[r2SCAN with spin–orbit coupling] YVMnSi2 (I-4m2): orbital moments (spins along c, V) = -0.032 μB, orbital moments (spins along a, V) = -0.026 μB